| Formula | Functional | Remark | Vibrational entropy at 300 K [k_B per atom] | Zero-point energy [meV/atom] |
|---|---|---|---|---|
| amorphous Fe51Co23B26 | DFT-r2SCAN | a learned potential made the glass | 2.81 | 52.7 |
| amorphous Sb36As14Se50 | r2SCAN+rVV10 | a learned potential made the glass | 5.34 | 22.5 |
| amorphous Si90O10 (at.%, 2.385 g/cm3) | r2SCAN+rVV10 | a learned potential made the glass | 2.41 | 64.1 |
| amorphous Ge25Sb25Se50 (at.%) | r2SCAN+rVV10 | a learned potential made the glass | 5.10 | 24.4 |
| amorphous Hf0.62La0.25Zr0.13O1.12N0.503 | r2SCAN+rVV10 | a learned potential made the glass | 2.66 | 63.0 |
| amorphous (HfO2)0.615(Al2O3)0.183(SiO2)0.201 | r2SCAN+rVV10 | a learned potential made the glass | 2.06 | 80.8 |
| amorphous Si90Mg10 oxynitride with 25% N | r2SCAN+rVV10 | a learned potential made the glass | 1.56 | 104 |
| amorphous Ga18As22S60 | r2SCAN+rVV10 | a learned potential made the glass | 3.86 | 38.9 |
| amorphous Zr54Nb46 | DFT-r2SCAN | a learned potential made the glass; some cells are partly ordered | 4.65 | 25.1 |
| amorphous (SnO2)0.79(SiO2)0.21 | r2SCAN+rVV10 | a learned potential made the glass | 2.21 | 76.2 |
| amorphous In18Ag14Te68 | r2SCAN+rVV10 | a learned potential made the glass | 6.05 | 16.9 |
| amorphous Fe64B25Ge11 | DFT-r2SCAN | a learned potential made the glass | 2.92 | 51.6 |
| amorphous In51Zn22Sn18Hf9 oxide | r2SCAN+rVV10 | a learned potential made the glass | 2.66 | 61.7 |
| amorphous (La2O3)0.695(ZrO2)0.305 | r2SCAN+rVV10 | a learned potential made the glass | 3.08 | 50.9 |
| amorphous Co58Nb18Al7Si17 | DFT-r2SCAN | a learned potential made the glass; some cells are partly ordered | 3.34 | 40.7 |
| amorphous Al79Hf21 oxynitride with 46% N | r2SCAN+rVV10 | a learned potential made the glass | 1.73 | 86.9 |
| amorphous (In2O3)0.905(GeO2)0.095 | r2SCAN+rVV10 | a learned potential made the glass | 2.69 | 60.7 |
| amorphous Co73Nb16Fe6Si5 | DFT-r2SCAN | a learned potential made the glass; some cells are partly ordered | 3.64 | 35.9 |
| amorphous (SiO2)0.667(B2O3)0.167(K2O)0.167 | r2SCAN+rVV10 | a learned potential made the glass | 2.09 | 99.9 |
| amorphous Si0.89B0.11O0.564N0.921 | r2SCAN+rVV10 | a learned potential made the glass | 1.27 | 112 |
| amorphous (In2O3)0.639(ZnO)0.213(SnO2)0.148 | r2SCAN+rVV10 | a learned potential made the glass | 2.68 | 60.1 |
| amorphous Si73Mg27 oxynitride with 69% N | r2SCAN+rVV10 | a learned potential made the glass | 1.47 | 102 |
| amorphous 36.1Ga₂O₃·44.9ZnO·19WO₃ | r2SCAN+rVV10 | a learned potential made the glass | 2.54 | 68.6 |
| amorphous Zn50Ga27Si17Ge6 oxide | r2SCAN+rVV10 | a learned potential made the glass | 2.43 | 72.9 |